Simulation summary

r2SCAN gives monoclinic Na2CeMnSe4 (space group P2/m, No. 10) a principal component of the electric field gradient at the manganese site of -0.77 ×10²¹ V/m², a η of the EFG at Mn of 0.69, a modulus of the manganese nuclear quadrupole coupling e²Qq/h of 6.17 MHz and a highest-frequency Mn NQR line of 1.72 MHz.
r²SCAN+rVV10 predicts that calcite LuBO3 (space group R-3c) has a total magnetic moment per atom of 0.00 μ_B/atom.
r2SCAN gives triclinic Am3SbO7 (space group P-1, No. 2) a fully spin-polarised energy range at the top of the valence band of 2.93 eV and an absolute difference between majority- and minority-spin CBM energies of 0.83 eV.
r2SCAN predicts that tetragonal CaNd2S2F4 (space group I4/mmm, No. 139) has an effective mass of electrons of 0.45 m0.
a dielectric-dependent hybrid + spin-orbit coupling predicts that K0.5Ag0.5Nb0.5Sb0.5O3/SrTiO3 on KTaO3(001) has a valence-band edge of K0.5Ag0.5Nb0.5Sb0.5O3 above that of SrTiO3 of -0.312 eV, a theoretical bandgap of K0.5Ag0.5Nb0.5Sb0.5O3 of 4.156 eV and a theoretical bandgap of SrTiO3 of 3.371 eV.
the Boltzmann equation for a metal (r²SCAN, scaled by Ziman's formula, with PBEsol's spin-orbit correction) predicts that orthorhombic ZrPdPt2 (space group Cmcm, No. 63) (spin-orbit: if heavy) has a phonon-limited resistivity at 77 K from the Ziman formula (r2SCAN, including any spin-orbit correction) of 4.52 micro-ohm cm.
r2SCAN gives tetragonal TiTaZn2 (space group P4/mmm, No. 123) a Ti-3d N(E_F) per eV per Ti atom of 0.77, a Ta-5d N(E_F) per eV per Ta atom of 0.65 and a Zn-3d N(E_F) per eV per Zn atom of 0.014.
HSE06 gives monoclinic Ba2PmMoO6 (space group C2/m, No. 12) (remark: 4f levels left out) a theoretical E_g^dir of 1.30 eV.
r2SCAN predicts that Sr3Mg2Cu2P4 (space group P-3m1) (at 600 K) has a κ_L ∥ a (within one 100 nm grain) of 2.0 W m⁻¹ K⁻¹, an intragrain lattice thermal conductivity along b for a grain size of 100 nm of 2.0 W m⁻¹ K⁻¹ and an intragranular κ_lat along the c axis (grain size 100 nm) of 1.2 W m⁻¹ K⁻¹.
r²SCAN+U gives monoclinic MnPO4 (space group C2/c, No. 15) (at a temperature of 300 K) a frequency at which the normalised accumulated lattice thermal conductivity reaches 50% of 84 cm^-1 and a frequency at which the normalised accumulated lattice thermal conductivity reaches 90% of 255 cm^-1.
r2SCAN predicts that SrRhF6 (space group P-1) has a hull distance of 0.0 meV per atom, a cohesive energy of the solid of 4.28 eV per atom and a theoretical density of 4.97 g/cc.
r2SCAN gives hexagonal CdTe a Kurtz–Perry effective second-harmonic generation coefficient d_KP of 34.7 pm/V, a maximum SHG coefficient d for parallel pump and harmonic polarizations of 70.7 pm/V and a Miller's delta of 0.141 pm/V.